Simulation summary

formula; space group; system; method; surface ionization energy [eV]
(001)-oriented tetragonal Zr2Pt2GaBi surface; No. 122; Zr2GaBi-terminated, with 2 Pt beneath, from the bulk band edges; r2SCAN; 4.24